First-principles data

With r²SCAN+rVV10, we obtain for KLiMgBr4 (P2_1/m, No. 11) a splitting of the top two valence bands of 0.14 eV.
Calculations on La3PrZr4O14 (R-3m, No. 166) with r²SCAN yield a splitting of the top two valence bands of 0.00 eV.
Calculations on Li2YPO (P4/mmm, No. 123) with r²SCAN yield a splitting of the top two valence bands of 0.00 eV.
Calculations on Mg2ZnMoO6 (R3) with r²SCAN yield a splitting of the top two valence bands of 0.00 eV.
Calculations on C14H15NO4 (P-1, No. 2) with r²SCAN+rVV10 yield a splitting of the top two valence bands of 0.01 eV.
Calculations on KSr(CO3)F (P-6m2, No. 187) with r²SCAN yield a splitting of the top two valence bands of 1.24 eV.
With r²SCAN, we obtain for Li5RhO4 (P2/m, No. 10) a splitting of the top two valence bands of 0.36 eV.
Calculations on CuIn5Te8 (C2, No. 5) with r²SCAN+rVV10 yield a splitting of the top two valence bands of 0.01 eV.
With r²SCAN+rVV10, we obtain for C13H7F4N (P2_1, No. 4) a splitting of the top two valence bands of 0.00 eV.
With r²SCAN+rVV10, we obtain for C5HN7 (P2_1/c, No. 14) a splitting of the top two valence bands of 0.00 eV.
Calculations on NdHoCl3 (C2/m, No. 12) with r²SCAN+rVV10 yield a splitting of the top two valence bands of 0.14 eV.
Calculations on C7H13O8N (P1, No. 1) with r²SCAN+rVV10 yield a splitting of the top two valence bands of 0.08 eV.